crystal	symmetry	theory	result
NaScSe2	R-3m, no. 166	MACE-MPA-0 (machine-learned potential)	unit cell volume (hexagonal axes, Z = 3) 282.5 Å³
HgCdSeTe	P3m1, no. 156	PBEsol	volume of the unit cell 252.2 Å³; number of formula units Z 2; volume per atom 31.53 Å³
Ta3VMn4Co8	Pm-3m, no. 221	PBEsol	unit cell volume (16 atoms) 197.7 Å³; volume per atom 12.35 Å³
BaCaGa	I4mm	r2SCAN	cell volume (Z = 2) 217.6 Å³
CrAu3	Pm-3m, no. 221	r2SCAN	unit cell volume 68.38 Å³; number of formula units Z 1
YScN2	Pna21	r2SCAN	unit cell volume 244.6 Å³; number of formula units Z 4
MgSiSb2	I-42d	r2SCAN+rVV10	unit cell volume 478.2 Å³; number of formula units Z 4
Sm2Ti2O7 (samarium dititanate)	Fd-3m, no. 227	r2SCAN	conventional cell volume (88 atoms) 1073 Å³
ordered Cd0.25Zn0.75O	R3m, no. 160	SevenNet-l3i5 (machine-learned potential)	cell volume V (hexagonal axes) 322.9 Å³; number of atoms in the cell 24; volume per atom 13.45 Å³
Mn8Si	I4/mmm, no. 139	SevenNet-l3i5 (machine-learned potential)	conventional cell volume (Z = 2) 197.5 Å³
CuAl2	P-3m1	revPBE	volume of the unit cell (Z = 1) 45.11 Å³
CsGaF4	I-4m2, no. 119	LDA	unit cell volume 213.0 Å³; number of atoms in the cell 12; volume per atom 17.75 Å³
As2Te3 (arsenic telluride)	Pnma, no. 62	r2SCAN+rVV10	unit cell volume 606.6 Å³; number of atoms in the cell 20
ordered Ga0.8Al0.2As	R3m, no. 160	GFN1-xTB (tight binding)	volume of the conventional unit cell (hexagonal axes) 706.7 Å³; number of atoms in the cell 30; volume per atom 23.56 Å³
WNb2	Fmmm, no. 69	PBEsol	volume of the unit cell (12 atoms) 201.1 Å³
SnPbSTe	Cm	PET-MAD-S 1.6 (machine-learned potential)	cell volume V 240.6 Å³; number of formula units Z 2